crystal; space group; theory; result
As2 Co2 O5; C2; r²SCAN+U; "conventional cell volume 284.9 Å³; number of atoms in the cell 18"
Co1 Nd1 Si1; I41md; r²SCAN+rVV10; conventional cell volume (12 atoms) 233.0 Å³
Hf1 Nb1 Pd1 Ti1; Cmm2; PET-OMat-S (machine-learned potential); "conventional cell volume (Z = 2) 142.8 Å³; volume per atom 17.86 Å³"
Br8 Cs1 Li1 Tl2; R32; r²SCAN+rVV10; "conventional cell volume (hexagonal axes) 1221 Å³; number of formula units Z 3"
PbSe; Cm; r²SCAN+rVV10; conventional cell volume (Z = 6) 356.5 Å³
MgHgCdTe3; P3m1; DFT-PBEsol; "conventional cell volume (Z = 2) 408.9 Å³; volume per atom 34.08 Å³"
O6 Pb2 Re1 W1; Fm-3m; DFT-PBEsol; "conventional cell volume 505.0 Å³; number of formula units Z 4"
Nb1 Ru3 Y2; P4/mmm; DFT-r2SCAN; "conventional cell volume 109.3 Å³; number of formula units Z 1; volume per atom 18.22 Å³"
Al4 Co1 Cu1 O8; F-43m; PET-OMat-S (machine-learned potential); "conventional cell volume 544.7 Å³; number of atoms in the cell 56; volume per atom 9.727 Å³"
Ag2 Hg1 Sc3; P4/mmm; DFT-PBEsol; "conventional cell volume 119.1 Å³; number of atoms in the cell 6"
CsCl-type PdIn; -; DFT-PBE; "conventional cell volume 36.15 Å³; number of formula units Z 1"
Sr3Au2In7; C2/m; DFT-PBEsol; "conventional cell volume (Z = 2) 620.8 Å³; volume per atom 25.87 Å³"